Computed values

DFT-r2SCAN run on In2P3N7 [C2] finished: volume of the conventional unit cell (24 atoms) = 300.0 Å³, volume per atom = 12.50 Å³
DFT-r2SCAN run on MnTiS2 [P-6m2] finished: volume of the conventional unit cell (Z = 1) = 63.48 Å³
r2SCAN+rVV10 run on Sc3Te4 [R-3m] finished: volume of the conventional unit cell (hexagonal axes) = 598.5 Å³, number of atoms in the cell = 21, volume per atom = 28.50 Å³
DFT-PBE run on Ni3Sn-type LaAl3 finished: volume of the conventional unit cell = 179.1 Å³, number of formula units Z = 2
LAK run on Sc3InO [Pm-3m] finished: volume of the conventional unit cell = 91.33 Å³, number of atoms in the cell = 5
DFT-r2SCAN run on BaLa2Ga2As4 [Pc] finished: volume of the conventional unit cell = 1005 Å³, number of formula units Z = 4
rMS-RPBEl run on TiCd2 [P6/mmm] finished: volume of the conventional unit cell = 59.70 Å³, number of formula units Z = 1
DFT-r2SCAN run on W2FePd [Pmm2] finished: volume of the conventional unit cell (Z = 1) = 58.12 Å³